* HgAu2Cs2 (space group C2/c, #15): DFT (r2SCAN) unit cell volume (Z = 4) 729.6 Å³, volume per atom 36.48 Å³
* TlI-type TlBr: rev-vdW-DF2 unit cell volume (Z = 4) 269.3 Å³
* CoFe3Mn (space group Cm, #8): DFT (r2SCAN) (remark: doubtful) unit cell volume (10 atoms) 120.8 Å³
* Ga3In2P4Sb (space group R3m, #160): r²SCAN+D3(BJ)-ATM unit cell volume (hexagonal axes, 30 atoms) 715.6 Å³